First-principles data

| formula | space group | functional | bulk modulus B [GPa] |
|---|---|---|---|
| Ti₃TaNi₂ | P4/mmm, #123 | r²SCAN | 162 |